Simulation summary

When TaVMoRu (P4mm) is calculated with r2SCAN, the n(Ta 5d) per atom summed over filled states is 3.8, the DOS-weighted average of E − E<sub>F</sub> over occupied Ta 5d states is -3.05 eV, the n(V 3d) per atom summed over filled states is 3.8, the DOS-weighted average of E − E<sub>F</sub> over occupied V 3d states is -2.23 eV, the n(Mo 4d) per atom summed over filled states is 5.4 and the DOS-weighted average of E − E<sub>F</sub> over occupied Mo 4d states is -2.49 eV.
We ran r²SCAN+rVV10 on C<sub>20</sub>H<sub>28</sub>N<sub>4</sub>NiO<sub>14</sub> (P-1) and found that its n(C 2p) per atom summed over filled states is 2.5, its mean energy of the filled carbon 2p states measured from the valence band edge is -5.61 eV, its n(O 2p) per atom summed over filled states is 4.9 and its mean energy of the filled oxygen 2p states measured from the valence band edge is -4.09 eV.